DFT results

## SrCaY2Co2Ru2Si4 (No. 17)
r2SCAN results
magnetic moment per formula unit: 0.68 μB